Calculated properties

tetragonal Ni9Al2Si [P4/mmm], under an applied pressure of 4.5 GPa by r2SCAN -> volume 10.5 Å³ per atom
monoclinic ordered SrBr0.75Cl1.25 [Pm] by r2SCAN+D3(BJ) -> mean electronic relative permittivity 2.759, long-wavelength refractive index (mean over directions) 1.661
tetragonal Mn2Co4In3Ga3 [I4/mmm] by PBEsol -> formation energy 0.01 eV per atom
bixbyite In2O3 [Ia-3] by r2SCANh -> static dielectric constant 10.2
hexagonal MoMnNi6 [P-6m2] by PBEsol -> magnetic moment 0.53 μB per atom
cubic LiGaRh4O8 [F-43m] by r2SCAN (remark: signs depend on the cell's orientation) -> second-harmonic coefficient (d14) 5.20 pm/V
rhombohedral Sr3Ta4O12F2 [R-3m] by r2SCAN -> electron effective mass 0.89 electron masses
monoclinic hafnium oxide [P21/c], In_Hf-Si_Hf pair by HSE06 (remark: the host may rearrange around In_Hf–Si_Hf(+1)) -> transition level above valence band (+1/0) 0.43 eV, transition level below conduction band (+1/0) 5.25 eV